Calculated properties

According to r2SCAN with HSE06's shift, SiZrOxNy glass (Si:Zr = 78:22, O:N = 82:18) (remark: a learned potential made the glass) has a calculated E_Tauc of 4.448 eV and a refractive index (633 nm) of 1.704.
According to DFT-r2SCAN, N on O's site next to Ta on Hf's site in monoclinic HfO2 (space group P21/c) has a metastable transition level ε(4+/3+) measured from the VBM of -0.06 eV, a metastable transition level ε(3+/2+) measured from the VBM of 0.79 eV, a metastable transition level ε(2+/+) measured from the VBM of 0.54 eV and a metastable transition level ε(+/0) measured from the VBM of 0.56 eV.
At the r2SCAN+U level, Ba2CaCr2O6 (space group I4/mmm) (at 300 K) shows a median mean free path Λ of thermal energy carriers of 26 nm, a median speed of heat-carrying phonons of 2.8 km s⁻¹ and a median τph (heat carriers) of 9.1 ps.
At the HSE06+D3 level, delta-GaSe (space group #186) shows a magnetization M of 0.00 μB/atom.